First-principles data

With WC, we obtain for Au1 La1 O1 S1 (space group No. 67) a volume of 18.9 Å³ per atom.
With r2SCAN meta-GGA, we obtain for ScHf3Co2 (space group Pmc21) a mean Bader charge (Sc) of 1.40 e, a mean Bader charge (Hf) of 1.05 e and a mean Bader charge (Co) of -2.28 e.
With r2SCAN meta-GGA, we obtain for FeNi6Pt (space group P4/mmm) a states at Fermi level with spin-orbit coupling of 1.01 per eV per atom and a cohesive energy with spin-orbit coupling of 4.73 eV/atom.
Calculations on Mn1 S5 Zn4 (space group No. 156) with r2SCAN meta-GGA yield a highest phonon frequency of 346 cm-1, a mean phonon frequency of 210 cm-1, a Debye temperature of the mean phonon frequency of 403 K, a widest phonon gap of 63 cm-1, a zero point energy of 39.1 meV/atom and an isochoric specific heat at 298 K of 0.473 J/(g K).
Calculations on Ag1 Cd1 Cu1 S2 Si1 Te2 (space group No. 5) with DFT (PBEsol) (remark: without LO-TO splitting) yield a highest zone-center phonon frequency of 437 cm⁻¹.
Calculations on In1 Sb1 Se1 (space group No. 8) with r²SCAN+rVV10 yield a mean on site force constant (In) of 126 N/m, a mean on site force constant (Sb) of 111 N/m and a mean on site force constant (Se) of 109 N/m.
With r2SCAN meta-GGA, we obtain for a boron–copper defect pair (B_Si–Cu_i) in diamond cubic Si (space group No. 227) a binding energy (positive if they attract) (B_Si(-1) + Cu_i(+1) → B_Si–Cu_i(0)) of 0.52 eV.
With r2SCAN meta-GGA, we obtain for Bi3 O12 Ru1 Sr2 (space group No. 5) (gap: HSE06, wavelength: 589, thickness: 500) a theoretical Kane energy of the transition across the least direct gap of 0.00 eV.
With r2SCAN meta-GGA, we obtain for a (001)-oriented surface of C2 N1 O3 Zr6 (space group No. 12) (half a layer of O termination above 3 Zr) an outer atoms move out from slab middle (O) of -0.31 Å.
With r²SCAN+rVV10, we obtain for In2Te2Se (space group Cc) a mean phonon frequency (In) of 117 cm-1, a mean phonon frequency (Te) of 104 cm-1 and a mean phonon frequency (Se) of 124 cm-1.
Calculations on the (11-20) surface of BaSrPtZn (space group R3m) (4.4 Å film) with rMS-RPBEl yield a work function of 2.33 eV.
With r²SCAN+U, we obtain for Fe1 In2 O7 Sb1 (space group No. 74) an electrons per atom (filled shells, Sb 5s) of 0.7, a band centre from the valence band top (filled shells, Sb 5s) of -8.85 eV, an electrons per atom (filled shells, Sb 5p) of 1.0, a band centre from the valence band top (filled shells, Sb 5p) of -5.49 eV, an electrons per atom (filled shells, O 2p) of 5.0 and a band centre from the valence band top (filled shells, O 2p) of -3.24 eV.
Calculations on ScIr4Zn8 (space group I4/mmm) with r2SCAN meta-GGA yield a wavelength (dip in reflectance) of 540 nm and a reflectance (dip in reflectance) of 36 %.
Calculations on a zinc–zinc defect pair (Zn_Cu–Zn_Cu) in Cu2 O1 (space group No. 224) with r2SCAN meta-GGA (remark: the host may rearrange around Zn_Cu–Zn_Cu(-1)) yield a transition level above valence band (0/-1) of 0.86 eV.
With r²SCAN+rVV10, we obtain for amorphous Al2O3-Y2O3 (32 mol% Y2O3, balance Al2O3) (remark: a learned potential made the glass; this method failed its lab check; its conductivities tend to be low) a Allen-Feldman thermal conductivity (600 K) of 1.28 W/(m K).
Calculations on a (102)-oriented surface of tetragonal Ru2Ge3 (half a layer of Ge termination above Ge and Ge, from the bulk band edges) with HSE06 hybrid DFT yield a surface ionization energy of 4.28 eV.
With r²SCAN+rVV10, we obtain for P63/mmc Co(10-11) on Pm-3m ScPt(111) a work of separation of 3.33 J/m², a shortest distance across of 2.48 Å and a contact potential of 0.555 eV.
With HSE06 hybrid DFT, we obtain for Bi on Nd's site in NdBi2O4I (space group P4/mmm) (remark: further charges may be stable; 4f levels left out) a transition level above valence band (+2/0) of 0.02 eV and a transition level below conduction band (+2/0) of 2.02 eV.
With r2SCAN meta-GGA, we obtain for Cr1 Fe1 Nb2 (space group No. 225) a colour CIELAB (L*) of 84, a colour CIELAB (a*) of 2, a colour CIELAB (b*) of 4 and a colour CIELAB (C*) of 5.
With r2SCAN meta-GGA, we obtain for Fe1 Zn1 (space group No. 123) a largest atomic moment of 2.73 μB, a magnetisation of 1.17 T, a size of the spin polarisation at Fermi level of 38 % and a lead of parallel spins over the best other order of 49 meV per magnetic atom.
Calculations on Al3 Ir1 Si2 Y3 (space group No. 189) with r2SCAN meta-GGA yield a formation energy of -0.93 eV per atom.
With r2SCAN meta-GGA, we obtain for ZnSbF5 (space group P21/c) a static dielectric constant of 10.6.
With r2SCAN meta-GGA, we obtain for B2 PdCu (space group Pm-3m) a lattice constant a of 2.980 Å, a density of 10.66 g/cm³, a mean distance to the nearest neighbour of 2.581 Å, a shortest distance from Cu to its first shell of neighbours of 2.581 Å and a longest distance from Cu to its first shell of neighbours of 2.581 Å. In the lab, PdCu (Pm-3m) shows a = 3.004 Å (CsCl type).
With r2SCAN meta-GGA, we obtain for Ga2 Pt7 Sn1 (space group No. 139) a resistivity times mean free path along worst axis of 37.7 ×10⁻¹⁶ Ω m².